## CaPd9Bi2 [P4/mmm]
DFT (r2SCAN) results
interband ε2 (3 eV): 12
interband ε2 (5 eV): 6.2

## Ge2 Mg6 Si1 [Immm]
hybrid DFT (HSE06) results
calculated least direct gap: 0.79 eV
calculated band gap with spin-orbit coupling: 0.47 eV

## Ta3VMoSe10 [R3m]
r2SCAN+rVV10 results
elastic constant (C11): 163 GPa
elastic constant (C12): 48.3 GPa
elastic constant (C13): 11.6 GPa
elastic constant (C33): 44.4 GPa
elastic constant (C44): 12.4 GPa
elastic constant (C14): -3.2 GPa

## Al1 C1 O1 Sc1 [R$\bar{3}$m]
DFT (r2SCAN) results
percent change of axes for 1 percent of volume (a): 0.33
percent change of axes for 1 percent of volume (c): 0.35

## Br1 Ca3 Cl2 P1 [P4/mmm]
BLYP results
shear modulus (Hill average): 24.03 GPa
Young's modulus (Hill average): 58.92 GPa
elastic constant C11: 75.97 GPa
elastic constant C12: 13.68 GPa
elastic constant C13: 14.72 GPa

## Ga1 O3 Sc1 [Pnma]
DFT (r2SCAN) results
bulk over shear modulus: 2.23
longitudinal sound speed: 7.86 km/s
transverse sound speed: 4.17 km/s
mean sound speed: 4.66 km/s
Debye temperature: 644 K
minimum lattice thermal conductivity: 1.9 W/(m K)

## VNi47Ge16 [I4/mmm]
DFT (PBEsol) results
largest atomic moment: 0.55 μB
magnetisation: 0.00 T
size of the spin polarisation at Fermi level: 0.00 %
lead of parallel spins over the best other order: -10 meV per magnetic atom

## δ-tantalum oxynitride
DFT (r2SCAN) results
electron density of states mass: 0.57 m_e
effective density of conduction states at 300 K: 1.1e+19 per cm³
distance to the next conduction band: 0.97 eV
hole mass: 0.62 m_e
hole density of states mass: 1.0 m_e
effective density of valence states at 300 K: 2.6e+19 per cm³

## La2Al [Pnma]
DFT (r2SCAN) results
reflectance (450 nm): 63 %
reflectance (550 nm): 63 %
reflectance (633 nm): 62 %
reflectance (650 nm): 62 %

## Cd1 In6 Y3 Zn2 [C2/m]
MACE-MPA-0 (machine-learned potential) results
formation energy: -0.4 eV per atom

## Ir3 Ni1 Sc2 [R$\bar{3}$m]
DFT (r2SCAN) results
plasma frequency: 3.85 eV
rms Fermi velocity: 3.48 ×10⁵ m/s
resistivity times mean free path: 12.2 ×10⁻¹⁶ Ω m²
lowest plasma frequency: 3.83 eV
highest plasma frequency: 3.88 eV
resistivity times mean free path along best axis: 12.0 ×10⁻¹⁶ Ω m²

## α-Al2O3 [R-3c], Zr on Al's site
hybrid DFT (HSE06) results
remark: shallow levels aren't counted
highest stable charge: 1 e
lowest stable charge: -1 e